Q: What does r²SCAN give for Ga2Au2Sc5 (space group Cmce)?
A: The unit cell volume (36 atoms) is 739.1 Å³.

Task: estimate the r²SCAN result for Cd4YPO4 (space group P4/mmm).
Answer: cell volume V (Z = 1) 164.3 Å³

Q: What does r²SCAN give for AlNi6Hf (space group P4/mmm)?
A: The conventional cell volume (Z = 1) is 94.03 Å³.

Q: What does TM give for NiB (space group Pnma)?
A: The volume of the unit cell (Z = 4) is 62.94 Å³ and the volume per atom is 7.867 Å³.

Q: What does r2SCAN+SOC give for ZrY2N3 (space group P-3m1)?
A: The unit-cell volume (6 atoms) is 81.65 Å³.

Task: estimate the PBE+D3(BJ) result for InCu2Ag (space group Pm).
Answer: unit cell volume 122.3 Å³ and number of atoms in the cell 8

Q: What does GGA-PBEsol give for SnAg2MgSe4 (space group I-42m)?
A: The volume of the conventional unit cell (16 atoms) is 428.1 Å³.

Q: What does Stillinger-Weber (force field) give for Cd3STe2 (space group P3m1)?
A: The unit-cell volume is 368.6 Å³ and the number of atoms in the cell is 12.

Task: estimate the PBEsol+D3 result for CdCl2 (space group R-3m).
Answer: unit cell volume (hexagonal axes) 211.1 Å³ and number of formula units Z 3

Q: What does GGA-PBE give for Nb2CN (space group P4/mmm)?
A: The unit cell volume (Z = 1) is 44.08 Å³ and the volume per atom is 11.02 Å³.

Task: estimate the HISS+SOC result for ordered Mg0.5Cd0.5Pt (space group I4/mmm).
Answer: conventional cell volume (8 atoms) 129.3 Å³

Task: estimate the HSE12s result for MnTa2Ti2 (space group Fmmm).
Answer: unit cell volume 320.8 Å³ and number of atoms in the cell 20

Task: estimate the AM05 result for Au2Be (space group I4/mmm).
Answer: cell volume V 83.61 Å³ and number of atoms in the cell 6

Q: What does r2SCAN+U give for V2Fe3CoO10 (space group P2_1/c)?
A: The volume of the conventional unit cell (Z = 2) is 391.4 Å³ and the volume per atom is 12.23 Å³.

Task: estimate the PET-MAD-S 1.6 (machine-learned potential) result for MoCoB (space group Pnma).
Answer: unit cell volume (12 atoms) 120.8 Å³

Task: estimate the Stillinger-Weber (force field) result for ZnHgSe2 (space group P3m1).
Answer: unit cell volume 101.1 Å³ and number of formula units Z 1

Q: What does r2SCAN+D4 give for Si3H5N2Cl5 (space group P1)?
A: The cell volume is 297.3 Å³, the number of formula units Z is 1 and the volume per atom is 19.82 Å³.

Q: What does r2SCAN+D3(BJ) give for La2SeSAt2 (space group Cm)?
A: The cell volume V is 452.7 Å³, the number of atoms in the cell is 12 and the volume per atom is 37.73 Å³.

Q: What does HSE give for MgLaAsO (space group P4/nmm)?
A: The unit-cell volume is 163.0 Å³ and the number of atoms in the cell is 8.

Q: What does GGA-PBEsol give for Cu4CdZnSi2Se8 (space group Pm)?
A: The unit-cell volume is 342.3 Å³ and the number of formula units Z is 1.

Task: estimate the DFT-LDA result for In3ZnBa (space group I4mm).
Answer: unit-cell volume (10 atoms) 252.6 Å³

Q: What does HSEsol give for Cd2CaAsP (space group P3m1)?
A: The unit cell volume (5 atoms) is 113.1 Å³.

Q: What does r²SCAN give for Zr27O11 (space group P321)?
A: The unit-cell volume (Z = 1) is 647.1 Å³.

Q: What does AM05 give for Cd2SeS (space group Pmn21)?
A: The unit cell volume is 214.9 Å³ and the number of formula units Z is 2.

Task: estimate the PET-OMat-S (machine-learned potential) result for Si3Ge9N16 (space group P1) (remark: doubtful: the cell isn't fully relaxed).
Answer: volume of the conventional unit cell 341.7 Å³, number of formula units Z 1 and volume per atom 12.20 Å³

Q: What does r2SCAN+rVV10 give for SrK6Cl8 (space group Fm-3m)?
A: The unit-cell volume (Z = 4) is 1945 Å³ and the volume per atom is 32.42 Å³.

Q: What does r²SCAN give for AcAlIrO6 (space group P312)?
A: The volume of the conventional unit cell is 120.5 Å³ and the number of atoms in the cell is 9.

Q: What does DFT-LDA give for AlInN2 (space group R3m)?
A: The volume of the conventional unit cell (hexagonal axes) is 151.4 Å³ and the number of formula units Z is 3.

Task: estimate the GGA-PBE result for Ti2AlCuO6 (space group P4/mmm).
Answer: conventional cell volume 111.1 Å³ and number of formula units Z 1

Q: What does rVV10 give for WHf2SSe5 (space group P3m1)?
A: The volume of the unit cell (9 atoms) is 213.3 Å³.

Q: What does r2SCAN+U give for FeCsCl3F (space group Pmma)?
A: The unit cell volume (12 atoms) is 301.3 Å³ and the volume per atom is 25.11 Å³.

Q: What does r²SCAN give for Cd4TeSe3 (space group Pmm2)?
A: The volume of the conventional unit cell is 242.7 Å³, the number of formula units Z is 1 and the volume per atom is 30.34 Å³.